RbK2TiBr6 (space group P1)
functional: r2SCAN+U+rVV10 shifted to the HSE06 gap
absorption threshold for vertical transitions at α = 1 μm⁻¹: 3.92 eV
computed absorption onset energy minus bandgap: 1.20 eV
absorption threshold for vertical transitions at α = 10 μm⁻¹: 4.19 eV
α_dir(589 nm): 0.00 per μm
theoretical maximum power conversion efficiency of a 0.5 μm thick solar cell from direct absorption: 1.4 %

CuNpO4 (space group P21/c)
functional: r2SCAN shifted to the HSE06 gap
absorption threshold for vertical transitions at α = 1 μm⁻¹: 3.10 eV
computed absorption onset energy minus bandgap: 0.20 eV
absorption threshold for vertical transitions at α = 10 μm⁻¹: 3.34 eV
α_dir(589 nm): 0.00 per μm
theoretical maximum power conversion efficiency of a 0.5 μm thick solar cell from direct absorption: 3.4 %